Simulation summary

Compound; Space group; System; Theory; Remark; Result
CaVGe3; P6_3/mmc; -; r2SCAN; The state that began with all its spins parallel has lost its moments, and lies 1.1 meV per spin above this order in r2SCAN, which is far less than parallel spins do in the model. So its spins don't follow the model, and none of these values can be relied on; mean local plus induced spin moment per V atom 0.43 Bohr magnetons
P42/mnm MoO2(100) on R3m InGaZnO4(11-20); -; -; r2SCAN+rVV10 with HSE06 band edges; this method failed a lab check: a barrier's change between two metals on one substrate; "n-type SBH 0.17 eV; p-type SBH 2.82 eV"
AgBi2ScS5; Cmc2_1; -; r2SCAN shifted to the HSE06 gap+SOC; -; "calculated E_onset − E_g 0.29 eV; absorption threshold for vertical transitions at α = 10 μm⁻¹ 1.92 eV; direct-transition absorption coefficient α(589 nm) 16 per μm; maximum theoretical PV efficiency for a 0.5-micrometer-thick absorber (direct absorption only) 25.2 %"
MgScIrRh; F-43m; -; r2SCAN; without LO-TO splitting; highest optical phonon frequency at Γ 313 cm^-1
stannite copper manganese tin selenide; I-42m; biaxial ε_∥ = -1%, (001) plane; CHGNet 0.3.0 (machine-learned potential); without LO-TO splitting; highest optical phonon frequency at Γ 186 cm^-1
SrAg2SnS4; I222; -; r2SCAN; signs depend on the cell's orientation; "ionic Pockels tensor component r52^ion -2.72 pm/V; ionic Pockels tensor component r41^ion -2.58 pm/V; ionic Pockels tensor component r63^ion -1.78 pm/V"
K2GaF5; P4/mmm; -; PET-MAD-S 1.6 (machine-learned potential); -; lowest Γ-point phonon frequency excluding acoustic modes (imaginary reported as negative) 79.13 cm^-1
LaAu3Al4; P4/mmm; -; r2SCAN; -; "La-site V_zz 11.0 ×10²¹ V/m²; EFG asymmetry parameter η at the La site 0.00; size of the La NMR quadrupolar coupling C_Q 54.7 MHz; highest ν_NQR(La) 11.7 MHz; Al-site V_zz 0.76 ×10²¹ V/m²; EFG asymmetry parameter η at the Al site 0.81"
ZrH2Te; R3m; -; r2SCAN; -; "electron effective mass m_n* (density of states) 1.3 m0; 300 K effective density of conduction-band states N_C 3.5e+19 cm⁻³; splitting between the lowest and second-lowest conduction bands 0.98 eV; hole effective mass m_h* 0.30 m0; m_h* (DOS) 1.3 m0; valence band effective density of states N_v at room temperature 3.8e+19 cm⁻³"
TaCoB2(101); Pnma; outermost layer 2 Co, subsurface 2 B; r2SCAN; -; surface relaxation Δz of the outer Co atoms (relative to the slab center, outward positive) -0.07 Å
MgO (001) covered by Cu (111); -; -; r2SCAN+rVV10 with HSE06 band edges; -; n-type SBH 3.51 eV
Mg2GaBiO6; R3; -; r2SCAN; -; lowest Γ-point phonon frequency excluding acoustic modes (imaginary reported as negative) 180.2 cm^-1